DFT results

Task: estimate the r²SCAN+rVV10 with HSE06 band edges result for ZrS2 on GaSe (remark: this method failed a lab check: barrier for holes).
Answer: VBO (bottom layer − the top layer) 0.622 eV